At the DFT (PBEsol) level, diamond-cubic Ge [Fd-3m] shows a unit-cell volume of 182.7 Å³ and a number of atoms in the cell of 8.
At the r2SCAN-L level, tetragonal Mn3Al [P4/mmm] shows a cell volume of 44.87 Å³ and a number of formula units Z of 1.
According to MACE-MPA-0+D3(BJ) (machine-learned potential), monoclinic MgGeO3 [C2/m] has a unit cell volume of 221.1 Å³ and a number of formula units Z of 4.
At the r2SCAN meta-GGA level, BaCa(O2)2 [P-1] shows a cell volume of 180.5 Å³, a number of atoms in the cell of 12 and a volume per atom of 15.04 Å³.
At the r2SCAN-L level, AlNbO4 [F-43m] shows a cell volume V (24 atoms) of 567.3 Å³.
According to r2SCAN+rVV10, NaSc6RuI12 [P1] has a unit cell volume of 667.2 Å³ and a number of formula units Z of 1.
At the r2SCAN+U+rVV10 level, orthorhombic Ca2CoO2Br2 [Cmce] shows a unit cell volume (Z = 4) of 510.7 Å³ and a volume per atom of 18.24 Å³.
According to r2SCAN meta-GGA, orthorhombic Co5AlSi2 [Immm] has a volume of the unit cell of 172.5 Å³ and a number of atoms in the cell of 16.
At the r2SCAN meta-GGA level, rock-salt PbSe shows a unit cell volume (Z = 4) of 235.9 Å³.
At the r2SCAN meta-GGA level, SrMg2As2O8 [P-3] shows a unit cell volume of 203.5 Å³ and a number of atoms in the cell of 13.
According to rev-vdW-DF2, alpha-GeSe [Pnma] has a cell volume (8 atoms) of 187.0 Å³.
According to r2SCAN meta-GGA, hexagonal WTiC2 [P-6] has a unit-cell volume (12 atoms) of 134.5 Å³.